{"formula": "NbS2", "sg": "Cmcm", "xc": "PBEsol+DMFT", "linear specific heat coefficient γ [mJ/(mol K²)]": 7.683, "measured": "NbS2 (2H, P63/mmc): Sommerfeld coefficient 18 mJ/(mol K²) (approximate value)"}
{"formula": "amorphous zinc tin indium oxide (Zn0.73Sn0.22In0.05O1.245)", "xc": "r²SCAN+rVV10", "remark": "a learned potential made the glass", "vibrational contribution to the entropy at 300 K [k_B per atom]": 2.72, "zero-point energy (ZPE) [meV atom⁻¹]": 60.3}